{"compound": "N2O4", "space_group": "Im-3", "method": "derived from HSE06, and from the study of self-trapping (r²SCAN+rVV10, with the carrier's self-interaction removed), with any spin-orbit correction", "theoretical band gap (including any spin-orbit correction) minus the self-trapped hole level depth [eV]": 2.44}
{"compound": "BaSr2(O2)3", "space_group": "C2/m", "method": "derived from HSE06, and from the study of self-trapping (r²SCAN, with the carrier's self-interaction removed), with any spin-orbit correction", "theoretical band gap (including any spin-orbit correction) minus the self-trapped hole level depth [eV]": 1.72}